First-principles data

r2SCAN+rVV10 run on Sn5PoTe4 (R3m) finished: net spin moment = 0.00 μ_B/atom
r2SCAN+rVV10 run on Li2ThI6 (P321) finished: net spin moment = 0.00 μ_B/atom